Computed values

Task: estimate the r2SCAN+rVV10 result for La7CoBr12 [R-3].
Answer: magnetic moment 0.00 μB per formula unit

Task: estimate the r2SCAN+rVV10 result for CsRb3(SeH)2I2 [R-3m, No. 166].
Answer: magnetic moment 0.00 μB per formula unit

Q: What does r2SCAN+rVV10 give for CoGa11Se30 [P1, No. 1] (remark: the magnetic order is undecided)?
A: The magnetic moment is 2.00 μB per formula unit.

Q: What does r2SCAN meta-GGA give for MnCo2B [Immm, No. 71] (remark: the magnetic order is undecided)?
A: The magnetic moment is 5.50 μB per formula unit.

Task: estimate the DFT (PBE) result for Sr2Pt3O8 [R-3m, No. 166].
Answer: magnetic moment 0.00 μB per formula unit

Q: What does r2SCAN meta-GGA give for KCu3O4 [P4/mmm, No. 123]?
A: The magnetic moment is 0.00 μB per formula unit.

Task: estimate the r2SCAN meta-GGA result for La3Pt2 [R-3, No. 148].
Answer: magnetic moment 0.00 μB per formula unit

Task: estimate the r2SCAN meta-GGA result for B8 FeO.
Answer: magnetic moment 0.00 μB per formula unit